Calculated properties

| Compound | Space group | Method | Wire-grid extinction ratio at 248 nm [dB] | Wire-grid transmittance at 248 nm [%] |
|---|---|---|---|---|
| trigonal Bi₄Te₂Se | P3̄m1, trigonal | Meep, on r²SCAN+D4 | 17.4 | 46 |
| rhombohedral Fe₄GeAs₃ | R3, rhombohedral | Meep, on r²SCAN | 30.1 | 49 |